Calculated properties

Crystal  Functional  Remark  Result
hexagonal SrPd5(10-10)/tetragonal BaTiO3(110) interface  r2SCAN+rVV10 with HSE06 band edges  this method failed a lab check: a barrier's change between two metals on one substrate  Ec − EF at the interface 0.0274 eV; EF − Ev at the interface 3.26 eV
Hf/Ga2AsP(001) Schottky junction  r2SCAN with HSE06 band edges  this method failed a lab check: a barrier's change between two contacts on one III–V crystal; this method failed a lab check: a barrier's change between two nitrides or other such compounds on Si or Ge  Ec − EF at the interface 0.800 eV; EF − Ev at the interface 1.01 eV
hexagonal V2AlC(0001)/cubic ZnS(111)B interface, fit 2  r2SCAN+rVV10 with HSE06 band edges  this method failed a lab check: a barrier's change between two metals on one substrate  Ec − EF at the interface 1.23 eV; EF − Ev at the interface 2.17 eV
hexagonal VB2(10-12)/tetragonal NiF2(100) interface  r2SCAN+rVV10 with HSE06 band edges  this method failed a lab check: a barrier's change between two metals on one substrate  Ec − EF at the interface 2.32 eV; EF − Ev at the interface 3.67 eV
NbIr3/Ga2AsP(001) Schottky junction  r2SCAN with HSE06 band edges  this method failed its lab check  Ec − EF at the interface 1.00 eV; EF − Ev at the interface 0.81 eV
ZrSi2/BeTe(001) Schottky junction  r2SCAN with HSE06 band edges  this method failed a lab check: a barrier's change between two contacts on one III–V crystal; this method failed a lab check: a barrier's change between two nitrides or other such compounds on Si or Ge  Ec − EF at the interface 1.43 eV; EF − Ev at the interface 0.978 eV
Pm-3m TmTl(100) on P4/nmm AcOBr(001)  r2SCAN+rVV10 with HSE06 band edges  this method failed a lab check: a barrier's change between two metals on one substrate; 4f levels left out  Ec − EF at the interface 0.62 eV; EF − Ev at the interface 4.57 eV
interface between a-AlTaO4 and monolayer MoS2  r2SCAN with hybrid band edges  a learned potential made the glass; this method failed its lab check  electron barrier height 1.552 eV; hole barrier height 2.721 eV
B2 PrMg(110)/trigonal La2O2Se(0001) interface, fit 4  r2SCAN+rVV10 with HSE06 band edges  this method failed a lab check: a barrier's change between two metals on one substrate; 4f levels left out  Ec − EF at the interface 0.560 eV; EF − Ev at the interface 2.70 eV
orthorhombic ZrSi(001)/orthorhombic Sc2S3(001) interface  r2SCAN+rVV10 with HSE06 band edges  this method failed a lab check: a barrier's change between two metals on one substrate  Ec − EF at the interface 0.230 eV; EF − Ev at the interface 1.70 eV
P63/mmc Pm(0001) on P21/c Ba2Bi2O5(100)  r2SCAN+rVV10 with HSE06 band edges  this method failed a lab check: a barrier's change between two metals on one substrate; 4f levels left out  Ec − EF at the interface 0.51 eV; EF − Ev at the interface 2.22 eV
L21 Co2MnAl(110)/half-Heusler LiAlSi(110) interface  r2SCAN+rVV10 with HSE06 band edges  this method failed a lab check: a barrier's change between two metals on one substrate  Ec − EF at the interface 0.18 eV; EF − Ev at the interface 0.28 eV
TiGe2/ZnSe(001) Schottky junction  r2SCAN with HSE06 band edges  this method failed a lab check: a barrier's change between two contacts on one III–V crystal; this method failed a lab check: a barrier's change between two nitrides or other such compounds on Si or Ge  Ec − EF at the interface 0.63 eV; EF − Ev at the interface 1.66 eV
TiRh3/diamond(001) Schottky junction  r2SCAN with HSE06 band edges  this method failed its lab check  Ec − EF at the interface 4.35 eV; EF − Ev at the interface 0.95 eV
AlB2-type YSi2(10-10)/hexagonal Na3As(10-11) interface  r2SCAN+rVV10 with HSE06 band edges  this method failed a lab check: a barrier's change between two metals on one substrate  Ec − EF at the interface -0.08 eV; EF − Ev at the interface 0.80 eV
C15 YPt2(100)/cubic RuS2(100) interface  r2SCAN+rVV10 with HSE06 band edges  this method failed a lab check: a barrier's change between two metals on one substrate  Ec − EF at the interface 0.240 eV; EF − Ev at the interface 1.51 eV
PdGe/β-Ga2O3(001) Schottky junction  r2SCAN with HSE06 band edges  this method failed its lab check  Ec − EF at the interface 1.04 eV; EF − Ev at the interface 3.14 eV
cubic TaIr3(110)/tetragonal AlGaAs2(100) [zincblende (110)] interface  r2SCAN+rVV10 with HSE06 band edges  this method failed a lab check: a barrier's change between two metals on one substrate  Ec − EF at the interface 0.934 eV; EF − Ev at the interface 0.816 eV
monolayer WS2 on TiC(100)  r2SCAN+rVV10 with HSE06 band edges  this method failed a lab check: a barrier's change between two contacts, against spectra  Ec − EF at the interface 0.777 eV; EF − Ev at the interface 1.289 eV
fluorite-type NiSi2(110)/tetragonal CuBSe2(101) interface  r2SCAN+rVV10 with HSE06 band edges  this method failed a lab check: a barrier's change between two metals on one substrate  Ec − EF at the interface 1.73 eV; EF − Ev at the interface 0.62 eV
Fm-3m ScB12(111) on P63/mmc MoSe2(0001)  r2SCAN+rVV10 with HSE06 band edges  this method failed a lab check: a barrier's change between two metals on one substrate  Ec − EF at the interface 0.67 eV; EF − Ev at the interface 0.74 eV
P63/mmc Ti3Al(0001) on Fm-3m MgO(100), fit 2  r2SCAN+rVV10 with HSE06 band edges  this method failed a lab check: a barrier's change between two metals on one substrate  Ec − EF at the interface 2.28 eV; EF − Ev at the interface 4.42 eV
interface between a-Si0.8Sc0.2O1.9 and Si  r2SCAN with hybrid band edges  a learned potential made the glass; this method failed its lab check  electron barrier height 2.913 eV; hole barrier height 5.023 eV
RhGa/ZnO(000-1) Schottky junction  r2SCAN with HSE06 band edges  this method failed its lab check  Ec − EF at the interface 0.06 eV; EF − Ev at the interface 2.44 eV
Tl on CdZnTe2(001)  r2SCAN with HSE06 band edges  this method failed a lab check: a barrier's change between two contacts on one III–V crystal; this method failed a lab check: a barrier's change between two nitrides or other such compounds on Si or Ge  Ec − EF at the interface 0.78 eV; EF − Ev at the interface 0.70 eV
ZrSi2-type HfGe2(021)/tetragonal AgGaS2(101) interface  r2SCAN+rVV10 with HSE06 band edges  this method failed a lab check: a barrier's change between two metals on one substrate  Ec − EF at the interface 0.63 eV; EF − Ev at the interface 1.64 eV
Fm-3m ThSe(100) on Pna21 CdP2(100)  r2SCAN+rVV10 with HSE06 band edges  this method failed a lab check: a barrier's change between two metals on one substrate  Ec − EF at the interface 0.58 eV; EF − Ev at the interface 1.54 eV
Ni3Sn4/InP(001) Schottky junction  r2SCAN with HSE06 band edges  this method failed its lab check  Ec − EF at the interface 0.40 eV; EF − Ev at the interface 0.93 eV
bcc Na(110)/monoclinic Cu2SiSe3(010) interface  r2SCAN+rVV10 with HSE06 band edges  this method failed a lab check: a barrier's change between two metals on one substrate  Ec − EF at the interface 0.155 eV; EF − Ev at the interface 1.26 eV
Fm-3m Ag(110) on P2/c MgWO4(110), fit 3  r2SCAN+rVV10 with HSE06 band edges  this method failed a lab check: a barrier's change between two metals on one substrate  Ec − EF at the interface 0.349 eV; EF − Ev at the interface 4.46 eV
BaO(110)/Ir(111) interface  r2SCAN+rVV10 with HSE06 band edges  -  Ec − EF at the interface 1.49 eV
tetragonal Co2B(101)/cubic Ge(100) interface  r2SCAN+rVV10 with HSE06 band edges  this method failed a lab check: a barrier's change between two metals on one substrate  Ec − EF at the interface 0.591 eV; EF − Ev at the interface 0.0800 eV